DFT-r2SCAN run on Sr2ZnRuO6 [C2/m], (20-1) face, Zn termination above SrO2 finished: work function Φ = 3.98 eV
r2SCAN+rVV10 with HSE06 band edges run on GeS monolayer in contact with Pt (111) (remark: the sheet didn't stay whole; this method failed a lab check: a barrier's change between two contacts, against spectra) finished: Schottky barrier to the conduction band = 1.19 eV, Schottky barrier to the valence band = 1.21 eV
DFT-PBEsol run on Na2MgSnS4 [I-42m] finished: εs = 14.5
r2SCAN+rVV10 run on Cu (001) in contact with BaO-terminated cubic perovskite-type BaZrO3 (001) (remark: this method failed a lab check: a work of adhesion's change between two substrates) finished: interfacial work of separation = 0.840 J m⁻², work of adhesion (limited to the metal's work of cohesion) = 0.841 J m⁻², Young contact angle θY = 126 degrees
DFT-HSE06 run on La2CuPtO6 [P2_1/m] finished: largest magnitude of the magnetisation integrated over one Cu-centred atomic sphere = 0.69 μB
DFT-HSE06 run on WPt5Cu4 [P4/mmm], (110) face, d_slab = 5.9 Å finished: electronic density of states near the Fermi level (within about 0.2 eV) = 0.428 states/eV per atom
DFT-r2SCAN run on Sr3OsN3 [P6_3/m] finished: average spin moment ms per Os site including the moments it induces = 1.91 μB
HSE06+D3(BJ) run on Hf4Ni4BiSb3 [Pmm2] finished: electronic density of states near the Fermi level (within about 0.4 eV) = 0.442 states/eV per atom
WC run on Ag2SbInSe4 [Ama2] (remark: doubtful: it includes the strain energy of another functional's geometry) finished: formation enthalpy = -0.09 eV atom⁻¹
DFT (LDA) run on Cu2Ga4S6IBr [P1], P = 6 GPa finished: computed minimum vertical band gap = 1.209 eV
r2SCAN with spin–orbit coupling run on Na2MgMn2O6 [R-3] finished: MAE density = 0.10 MJ/m³, magneto-crystalline anisotropy energy E_MCA = 0.037 meV per magnetic atom, total spin magnetisation (μ₀M_spin) = 0.58 T
DFT-HSE06 run on C20H16N2 [P2_1] finished: computed direct band gap = 3.17 eV, computed band-gap energy (incl. SOC) = 3.14 eV
DFT-HSE06 run on Ta4N5 [I4/m], (100) surface, 13.6 Å film (remark: doubtful: it includes the strain energy of another functional's geometry) finished: specific surface energy = 2.28 J m⁻²
DFT-r2SCAN run on KLi6IrO6 [R-3m] finished: root-mean-square displacement of K along one axis at 0 K = 0.061 Å, root-mean-square displacement of Li along one axis at 0 K = 0.076 Å, root-mean-square displacement of Ir along one axis at 0 K = 0.026 Å, root-mean-square displacement of O along one axis at 0 K = 0.055 Å
DFT-r2SCAN run on NbWMo [Fmm2] finished: bare plasma frequency ωpl = 7.38 eV, r.m.s. Fermi speed = 8.47 ×10⁵ m/s, ρ0 × λ = 7.99 ×10⁻¹⁶ Ω m², smallest intraband plasma frequency = 7.03 eV, largest intraband plasma frequency = 7.68 eV, ρ × λ (best axis) = 7.38 ×10⁻¹⁶ Ω m²
r2SCAN+rVV10 with HSE06 band edges run on Pnma PbCl2(101) on I-42d AgInSe2(110) finished: barrier height for holes going from PbCl2 to AgInSe2 = -2.41 eV